Ba3In2P4 (C2/c) by LDA → calculated energy gap 1.0 eV
L10 MnPd (P4/mmm, #123) by r2SCAN → G 73.5 GPa, elastic modulus 188 GPa, Poisson's ratio (μ) 0.28, density ρ 9.12 g/cm^3, hydrostatic bulk modulus 142 GPa, universal anisotropy index A^U 0.77